{"formula": "CaSi2", "sg": "I41/amd, no. 141", "xc": "r2SCAN+rVV10", "total moment μ_tot [μB per formula unit]": 0.00}
{"formula": "Hf2Ir2Co2InAl", "sg": "P-4m2, no. 115", "xc": "DFT-PBEsol", "remark": "other calculations of this phase find no net moment", "magnetic moment [μB per formula unit]": 1.97}
{"formula": "In4Te4SeS", "sg": "Pc, no. 7", "xc": "r2SCAN+rVV10", "net magnetic moment [μB/formula unit]": 0.00}
{"formula": "HfMoFeCo3Al2", "sg": "Pmm2, no. 25", "xc": "DFT-PBEsol", "magnetic moment [μB/formula unit]": 2.97}
{"formula": "BiAuTe", "sg": "C2/c, no. 15", "xc": "r2SCAN+rVV10", "magnetic moment per formula unit [μB]": 0.00}
{"formula": "BaRuO4", "sg": "P21/c, no. 14", "xc": "DFT-r2SCAN", "net magnetic moment [μB/formula unit]": 0.00}
{"formula": "BaPuF6", "sg": "Fm-3m", "xc": "DFT-r2SCAN", "magnetic moment [μB per formula unit]": 4.0}
{"formula": "Y5Mo2O12", "sg": "C2/m", "xc": "DFT-r2SCAN", "remark": "the magnetic order is undecided", "total magnetization per formula unit [Bohr magnetons]": 1.00}